Simulation summary

Na2AgScCl6 [R-3] was studied in DFT-LDA, where its cell volume V (hexagonal axes, 30 atoms) equals 681.3 Å³ and its volume per atom equals 22.71 Å³.

Co2NiAl6 [P-3m1] was studied in GGA-PBEsol, where its unit cell volume equals 133.6 Å³ and its number of atoms in the cell equals 9.

Cs2GeCl6 [Fm-3m] was studied in GGA-PBE, where its unit-cell volume (36 atoms) equals 1207 Å³.

Within rVV10, In2NI [P-6m2] is found to have a unit-cell volume (Z = 2) of 231.7 Å³.

Within r2SCAN+U, La2FeAlO6 [R-3] is found to have a unit cell volume (hexagonal axes, Z = 3) of 347.1 Å³.

Within GGA-PBEsol, Li3IrPd2 [P-6m2] is found to have a cell volume V of 79.68 Å³ and a number of atoms in the cell of 6.

Within HSE06 hybrid DFT, Rb2LaSbTe3S [Pm] is found to have a volume of the conventional unit cell of 300.4 Å³, a number of atoms in the cell of 8 and a volume per atom of 37.55 Å³.

LiNb2S4 [R-3m] was studied in optB86b-vdW, where its volume of the conventional unit cell (hexagonal axes, 21 atoms) equals 363.9 Å³ and its volume per atom equals 17.33 Å³.

Within HSE06+D3(BJ), SbBr3 [P-1] is found to have a unit cell volume of 274.4 Å³, a number of formula units Z of 2 and a volume per atom of 34.30 Å³.

Within r2SCAN meta-GGA, Fr2MgZnI6 [P-3m1] is found to have a unit cell volume (10 atoms) of 419.9 Å³ and a volume per atom of 41.99 Å³.

Within PET-MAD-S 1.6 (machine-learned potential), Cd3F2Br4 [I4/mmm] is found to have a unit cell volume (18 atoms) of 541.1 Å³ and a volume per atom of 30.06 Å³.

In3Al2PSb4 [R3m] was studied in GGA-PBEsol, where its unit cell volume (hexagonal axes) equals 912.9 Å³ and its number of formula units Z equals 3.

AuNi2Zn [I-4m2] was studied in GGA-PBEsol, where its volume of the unit cell (Z = 2) equals 101.0 Å³.

SrNiAgZn [R3m] was studied in HSE06 hybrid DFT, where its conventional cell volume (hexagonal axes) equals 265.8 Å³ and its number of atoms in the cell equals 12.

Within r2SCAN meta-GGA, RhCuAl2 [Cmme] is found to have a volume of the conventional unit cell of 210.9 Å³ and a number of formula units Z of 4.

Within PET-MAD-S 1.6 (machine-learned potential), AgBi2Se3Cl [P21/m] is found to have a unit cell volume of 365.7 Å³ and a number of formula units Z of 2.

Within r2SCAN meta-GGA, NaAg3ZrSe4 [P-43m] is found to have a unit cell volume (Z = 1) of 251.7 Å³.

Within HSE06 hybrid DFT, InAl3P2SbAs [Amm2] is found to have a unit cell volume (16 atoms) of 389.8 Å³.

Within r2SCAN meta-GGA, Zn4Se3Te [R3m] is found to have a volume of the conventional unit cell (hexagonal axes) of 579.7 Å³, a number of formula units Z of 3 and a volume per atom of 24.16 Å³.

simple cubic Se was studied in r2SCAN meta-GGA, where its conventional cell volume equals 22.18 Å³ and its number of atoms in the cell equals 1.

V2GeSn [Pmm2] was studied in PET-OMAD-S (machine-learned potential), where its unit cell volume equals 150.3 Å³ and its number of formula units Z equals 2.

CdI2 [R3m] was studied in PBE+D3, where its volume of the conventional unit cell (hexagonal axes) equals 1954 Å³ and its number of formula units Z equals 18.

Within r2SCAN meta-GGA, Cu5Zn2 [C2/c] is found to have a unit cell volume of 335.4 Å³ and a number of atoms in the cell of 28.

Within r2SCAN+rVV10, C5Br8F4N2O [C2/c] is found to have a cell volume V of 1564 Å³ and a number of formula units Z of 4.

Within r2SCAN meta-GGA, Sn4SSe7 [C2] is found to have a cell volume of 770.2 Å³, a number of atoms in the cell of 24 and a volume per atom of 32.09 Å³.

Within r2SCAN meta-GGA, Cu4Rh2Al9 [R3] is found to have a unit cell volume (hexagonal axes) of 669.1 Å³ and a number of formula units Z of 3.

LiSe [Immm] was studied in PET-MAD-S 1.6 (machine-learned potential), where its volume of the unit cell equals 161.4 Å³, its number of atoms in the cell equals 8 and its volume per atom equals 20.18 Å³.

Ag2Sn [Fm-3m] was studied in r2SCAN meta-GGA, where its cell volume (12 atoms) equals 271.1 Å³.

Within GGA-PBEsol, Ge2SiC [Pmn21] is found to have a cell volume (8 atoms) of 120.2 Å³.

Within AM05, CuGaTeS [Cc] is found to have a unit cell volume (Z = 4) of 357.0 Å³.

Within r2SCAN meta-GGA, RbTa9C9 [P4/mmm] is found to have a unit cell volume (Z = 1) of 240.2 Å³ and a volume per atom of 12.64 Å³.

Within DFT-LDA, CsNO2 [P3121] is found to have a unit-cell volume of 212.1 Å³ and a number of atoms in the cell of 12.